Computed values

Formula  Symmetry  Case  Theory  Remark  Result
PuIr4B4  P42/n  -  r2SCAN meta-GGA  -  electron occupation of the 2p subshell per boron atom 2.4; barycentre of the filled part of the B 2p band referenced to the Fermi energy -5.39 eV
CrNbS4  P2/m  -  HSE06 hybrid DFT  -  theoretical band gap 0.00 eV
PtCu2Au2  Cmmm  -  r2SCAN meta-GGA  -  electron occupation of the 5d subshell per platinum atom 9.2; barycentre of the filled part of the Pt 5d band referenced to the Fermi energy -3.01 eV; electron occupation of the 3d subshell per copper atom 9.8; barycentre of the filled part of the Cu 3d band referenced to the Fermi energy -2.39 eV; electron occupation of the 5d subshell per gold atom 9.8; barycentre of the filled part of the Au 5d band referenced to the Fermi energy -4.41 eV
monoclinic HfO2  P21/c  Si on Hf's site next to Sr on Hf's site  HSE06 hybrid DFT  the host may rearrange around Si_Hf–Sr_Hf(0)  metastable ε(0/−1) − E_v 1.76 eV; metastable E_c − ε(0/−1) 3.93 eV